Calculated properties

At the r2SCAN meta-GGA level, H3Li2N2Na (Pm) shows a conduction-band density-of-states effective mass of 0.48 m0, an effective DOS Nc (T = 300 K) of 8.4e+18 cm⁻³, an energy difference between the first and second conduction bands of 2.78 eV, a mh* of 2.1 m0, a hole DOS effective mass of 5.3 m0 and an effective density of states in the valence band at 300 K of 3e+20 cm⁻³.
At the r2SCAN meta-GGA level, Ag15In4Zn (P4/mmm) shows an average volume per atom of 18.0 Å³/atom.
At the r2SCAN meta-GGA level, Sc2CoAuGa4 (Amm2) shows a plasma energy of 3.62 eV, a Fermi velocity vF (rms) of 4.62 ×10⁵ m/s, a ρ·λ of 18.2 ×10⁻¹⁶ Ω m², a min. plasma freq. of 2.69 eV, a largest principal plasma frequency of 4.43 eV and a ρ0λ along the best axis of 12.0 ×10⁻¹⁶ Ω m².
At the r2SCAN meta-GGA level, GeNi3 (Fm-3m) shows a nearest-neighbour bond length d(Ni–Ge) of 2.43 Å and a distance between nearest nickel atoms of 2.43 Å.